Formula  Space group  System  Theory  Formation energy calculated with the BEEF-vdW functional [eV per atom]  BEEF-vdW ensemble spread in E_form [eV per atom]  Spread in the energy relative to the mixture of competing phases [meV atom⁻¹]  Proportion of ensemble members predicting it to be more stable than the competing-phase mixture [%]
Al₂BeN₄Sn  Pmn2₁, No. 31  compare: mixture  BEEF-vdW  -0.814  0.255  45  1